Computed values

monoclinic MoSeTe in P2_1/m, no. 11 by PBE+D3(BJ) → volume of the conventional unit cell 266.2 Å³, number of atoms in the cell 12
triclinic Ga3NPSb in P1, no. 1 by r2SCAN → volume of the conventional unit cell 114.8 Å³, number of formula units Z 1, volume per atom 19.13 Å³
rhombohedral NaTlBa2Br6 in R3, no. 146 by r2SCAN+rVV10 → unit-cell volume (hexagonal axes, Z = 3) 1159 Å³, volume per atom 38.62 Å³
tetragonal ScCu2Si2 in I4/mmm, no. 139 by r2SCAN → unit cell volume 144.9 Å³, number of formula units Z 2
tetragonal Pd4Fe3Pt5Co4Ni4 in I4mm, no. 107 by PBEsol → cell volume (40 atoms) 506.7 Å³, volume per atom 12.67 Å³
orthorhombic InAl2As3 in Imm2, no. 44 by SevenNet-0 (machine-learned potential) → unit cell volume 304.7 Å³, number of formula units Z 2
hexagonal ReO3 in P6_322, no. 182 by r2SCAN → cell volume (8 atoms) 90.36 Å³, volume per atom 11.29 Å³
orthorhombic Zr3SiN in Cmcm, no. 63 by r2SCAN → volume of the conventional unit cell 332.2 Å³, number of atoms in the cell 20
FeSc3O6 in C2 by r2SCAN+U → unit-cell volume 1846 Å³, number of atoms in the cell 160
TlLaS2 in R-3m by r2SCAN+rVV10 → cell volume V (hexagonal axes, Z = 3) 346.1 Å³
tetragonal Ti2AgAl in I4/mmm, no. 139 by PBEsol → volume of the unit cell 128.2 Å³, number of atoms in the cell 8
monoclinic ZrSnS4 in P2/m, no. 10 by LDA → conventional cell volume (6 atoms) 127.4 Å³
BeHg3S4 in I-42m by HSE06 → cell volume V 357.2 Å³, number of atoms in the cell 16
Mg2ZnO3 in P-3m1 by r2SCAN → volume of the unit cell 56.64 Å³, number of formula units Z 1
hexagonal NbMo3S4Se4 in P-6m2, no. 187 by GFN1-xTB (tight binding) (remark: doubtful: it relaxed to a cell whose proportions differ from the given one's by over 8%) → conventional cell volume 220.6 Å³, number of atoms in the cell 12, volume per atom 18.38 Å³
fluorite-type PtSn2 by LDA → conventional cell volume 262.9 Å³, number of atoms in the cell 12
AgMnSe2 in R3m by r2SCAN → cell volume V (hexagonal axes, 12 atoms) 262.1 Å³
orthorhombic CuTi2SbP2 in Pmm2, no. 25 by r2SCAN → volume of the conventional unit cell 96.84 Å³, number of atoms in the cell 6, volume per atom 16.14 Å³
orthorhombic In5P2Sb3 in Immm, no. 71 by r2SCAN → volume of the unit cell (20 atoms) 504.1 Å³
monoclinic Ca2Sc3Se6 in C2/m, no. 12 by LDA → cell volume 500.5 Å³, number of formula units Z 2
tetragonal Ba3HfNb2O9 in P4/mmm, no. 123 by MACE-MPA-0 (machine-learned potential) → volume of the unit cell 217.8 Å³, number of formula units Z 1
rhombohedral Mg16HfAl12 in R3m, no. 160 by r2SCAN → unit cell volume (hexagonal axes, 87 atoms) 1694 Å³, volume per atom 19.47 Å³
Sn3Ge3N8 in Pm by PET-OMAD-S (machine-learned potential) → cell volume V 198.5 Å³, number of atoms in the cell 14, volume per atom 14.18 Å³
Be4ZnS5 in I-4m2 by PET-OMat-S+D3(BJ) (machine-learned potential) → cell volume (Z = 2) 299.4 Å³